{"compound": "CsKScBiTe4", "space_group": "P2/m", "method": "HSE06", "conventional cell volume (Z = 1) [Å³]": 294.7}
{"compound": "SrAu2", "space_group": "P6/mmm", "method": "r²SCAN+rVV10", "conventional cell volume [Å³]": 74.46, "number of atoms in the cell": 3}
{"compound": "ordered SnS1.5Se0.5", "space_group": "P3m1", "method": "PBE+D3(BJ)", "conventional cell volume (12 atoms) [Å³]": 279.9}
{"compound": "Ti15MnC10", "space_group": "R3m", "method": "r2SCAN", "conventional cell volume (hexagonal axes) [Å³]": 956.3, "number of atoms in the cell": 78}
{"compound": "Pb4C3Ge", "space_group": "P-4m2", "method": "PET-OMat-S (machine-learned potential)", "conventional cell volume (Z = 1) [Å³]": 179.4}
{"compound": "CaSn2Se3", "space_group": "I4/mmm", "method": "PBEsol", "conventional cell volume (12 atoms) [Å³]": 314.1}
{"compound": "In4SbBi3", "space_group": "P-43m", "method": "rSCAN", "conventional cell volume (8 atoms) [Å³]": 303.0}
{"compound": "LiGaSe2", "space_group": "Pna21", "method": "PBE", "conventional cell volume (Z = 4) [Å³]": 386.1, "volume per atom [Å³]": 24.13}
{"compound": "K2CdSbH", "space_group": "P21/m", "method": "HSE06", "conventional cell volume (Z = 2) [Å³]": 293.6}
{"compound": "Cd6ZnSeTe6", "space_group": "Cm", "method": "Stillinger-Weber (force field)", "conventional cell volume [Å³]": 901.2, "number of formula units Z": 2, "volume per atom [Å³]": 32.18}
{"compound": "Sr4Y2(Se2)(P2Se6)Se4", "space_group": "P-1", "method": "r2SCAN", "conventional cell volume [Å³]": 568.4, "number of formula units Z": 1}
{"compound": "SrCuN", "space_group": "P63/mmc", "method": "vdW-DF2", "conventional cell volume [Å³]": 100.9, "number of formula units Z": 2}
{"compound": "silicon monotelluride", "space_group": "C2", "method": "HSE06+D3", "conventional cell volume (Z = 4) [Å³]": 248.8}
{"compound": "NaCa3Bi2N4", "space_group": "Pmmm", "method": "r2SCAN", "conventional cell volume [Å³]": 238.9, "number of atoms in the cell": 10}
{"compound": "Na2BaAs4", "space_group": "C2/c", "method": "r²SCAN+rVV10", "conventional cell volume [Å³]": 735.6, "number of formula units Z": 4, "volume per atom [Å³]": 26.27}
{"compound": "Ca2Pt2Ga", "space_group": "C2/m", "method": "r²SCAN+SOC", "conventional cell volume [Å³]": 210.6, "number of atoms in the cell": 10}
{"compound": "Rb2OsCl4Br2", "space_group": "I4/mmm", "method": "r2SCAN", "conventional cell volume (Z = 2) [Å³]": 523.8}
{"compound": "Be4Si3CN8", "space_group": "C2", "method": "HSE06", "conventional cell volume [Å³]": 247.2, "number of atoms in the cell": 32}
{"compound": "PtPd", "space_group": "P-6m2", "method": "PET-OMat-S (machine-learned potential)", "conventional cell volume (Z = 1) [Å³]": 30.94}
{"compound": "MgLaZn2Ga", "space_group": "I-4m2", "method": "PET-OMat-S (machine-learned potential)", "conventional cell volume [Å³]": 213.1, "number of atoms in the cell": 10, "volume per atom [Å³]": 21.31}
{"compound": "Co4CuNiAl2", "space_group": "Cmmm", "method": "PET-OMat-S (machine-learned potential)", "conventional cell volume (Z = 2) [Å³]": 183.7}
{"compound": "erbium vanadate", "space_group": "I-4m2", "method": "PBE", "conventional cell volume [Å³]": 162.7, "number of formula units Z": 2}
{"compound": "LaB2N3", "space_group": "Cm", "method": "r2SCAN", "conventional cell volume [Å³]": 136.4, "number of atoms in the cell": 12, "volume per atom [Å³]": 11.37}
{"compound": "TaNS", "space_group": "P21/c", "method": "PBEsol", "conventional cell volume [Å³]": 159.4, "number of formula units Z": 4, "volume per atom [Å³]": 13.28}
{"compound": "B2 caesium auride", "method": "r2SCAN", "conventional cell volume [Å³]": 78.64, "number of atoms in the cell": 2}
{"compound": "TaV5", "space_group": "Cmmm", "method": "r2SCAN", "conventional cell volume (Z = 2) [Å³]": 169.2}
{"compound": "Na2Zn(SeO3)2", "space_group": "R-3", "method": "r2SCAN", "conventional cell volume (hexagonal axes) [Å³]": 423.4, "number of atoms in the cell": 33}
{"compound": "stishovite (silicon(IV) oxide)", "space_group": "P42/mnm", "method": "SevenNet-0 (machine-learned potential)", "conventional cell volume (6 atoms) [Å³]": 48.21, "volume per atom [Å³]": 8.034}
{"compound": "Cs3FeO4", "space_group": "I4/mmm", "method": "PBEsol", "conventional cell volume (16 atoms) [Å³]": 353.0}
{"compound": "Li4BrCl3", "space_group": "Pm-3m", "method": "PET-OMAD-S (machine-learned potential)", "conventional cell volume [Å³]": 137.8, "number of formula units Z": 1}
{"compound": "Zr10MoBi5", "space_group": "I422", "method": "r2SCAN", "conventional cell volume (32 atoms) [Å³]": 738.9}
{"compound": "cubic Ca2Sn", "space_group": "Fm-3m", "method": "r2SCAN", "conventional cell volume (12 atoms) [Å³]": 429.4}